Calculations on NiP4O11 [P21/c] with r2SCAN+U yield a bulk over shear modulus of 1.10, a longitudinal sound speed of 5.25 km/s, a transverse sound speed of 3.36 km/s, a mean sound speed of 3.69 km/s, a Debye temperature of 468 K and a minimum lattice thermal conductivity of 1.2 W/(m K).

Calculations on CuMgSi<sub>2</sub>P<sub>4</sub> [I-4, No. 82] with r2SCAN meta-GGA yield a net moment of 0.05 μB per atom.

Calculations on RhRb<sub>2</sub>Cl<sub>4</sub>F<sub>2</sub> [C2/m, No. 12] with r2SCAN+rVV10 shifted to the HSE06 gap yield a calculated onset above band gap of 0.06 eV, an onset of direct absorption at 10 per μm of 1.90 eV, a direct absorption at 589 nm of 2.1 per μm and an efficiency of an ideal solar cell 0.5 μm thick by direct absorption of 16.8 %.

With PBEsol+SOC, we obtain for NbHf<sub>2</sub>Te<sub>2</sub> [I4/mmm, No. 139] a plasma energy of 3.5 eV, a root mean square Fermi speed of 0.49 ×10⁶ m/s, a states of both spins at Fermi level of 0.46 per eV per atom, an electron phonon coupling lambda of 0.33, a transport electron phonon coupling of 0.33 and a phonon energy below which half of the transport coupling lies of 16 meV.

Calculations on NpLa<sub>3</sub>Sr<sub>2</sub>N<sub>6</sub> [C2/m, No. 12] with r2SCAN shifted to the HSE06 gap yield a calculated onset above band gap of 0.00 eV, an onset of direct absorption at 10 per μm of 1.45 eV, a direct absorption at 589 nm of 4.4 per μm and an efficiency of an ideal solar cell 0.5 μm thick by direct absorption of 33.3 %.

Calculations on half-Heusler IrTiAs with mBEEF yield an energy of formation of -0.97 eV per atom.

Calculations on NpLiKTe<sub>3</sub> [P2<sub>1</sub>/m, No. 11] with r2SCAN+rVV10 yield a volume of 34.1 Å³ per atom.

Calculations on Ir<sub>3</sub>B<sub>2</sub> [Fdd2, No. 43] with r2SCAN meta-GGA yield an energy of formation of -0.21 eV per atom.

Calculations on PbNiSe<sub>2</sub>O<sub>6</sub> [Cmc2<sub>1</sub>, No. 36] (300 K) with r2SCAN+U yield a lattice thermal conductivity of 1.2 W/(m K), an isotopically pure lattice thermal conductivity of 1.2 W/(m K), a lattice thermal conductivity in 100 nm grains of 1.1 W/(m K), a lattice thermal diffusivity of 0.54 mm²/s, an isochoric heat capacity of 2.25 MJ/(m³ K) and a heat capacity weighted anharmonic linewidth percent of frequency of 4.3.

Calculations on a-Zr<sub>0.9</sub>Mg<sub>0.1</sub>O<sub>1.9</sub>/GaN with dielectric-dependent PBE0 (remark: a learned potential made the glass) yield a calculated insulator gap of 5.521 eV.

With r2SCAN meta-GGA, we obtain for La2Cu2O2TeS [P4mm] a rms displacement at 298 K (La, c) of 0.085 Å, a rms displacement at 298 K (La, perpendicular to c) of 0.075 Å, a rms displacement at 298 K (Cu, c) of 0.130 Å, a rms displacement at 298 K (Cu, perpendicular to c) of 0.170 Å, a rms displacement at 298 K (O, c) of 0.098 Å and a rms displacement at 298 K (O, perpendicular to c) of 0.080 Å.

With r2SCAN meta-GGA, we obtain for TiFeCo2 [P4/mmm] a states at the Fermi level of 0.34 per eV per atom.